DFT results

BaMnSe₂ (P2₁/c) by r²SCAN+rVV10 => energy above hull 88 meV/atom, cohesive energy 4.37 eV/atom, density 4.70 g/cm³
CsSbP2S7 (C2) by r²SCAN+rVV10 => energy above hull 4 meV/atom, cohesive energy 3.48 eV/atom, density 3.07 g/cm³, formation energy with spin-orbit coupling -0.553 eV/atom
ErSe₆Sm₂Tl₃ (C2/m) by r²SCAN+rVV10 (remark: 4f levels left out) => energy above hull 2 meV/atom, density 7.42 g/cm³, formation energy with spin-orbit coupling -1.563 eV/atom
BrClHLi (Cm) by r²SCAN+rVV10 => energy above hull 40 meV/atom, cohesive energy 2.84 eV/atom, density 2.35 g/cm³